Crystal & Case & Functional & Remark & (−1/−2) level relative to the valence band maximum [eV] \\
\hline
amorphous In2O3 & C on O's site, mean over sites & DFT (r2SCAN) & the same calculation in HSE06 failed its lab check; a learned potential made the glass & 1.90 \\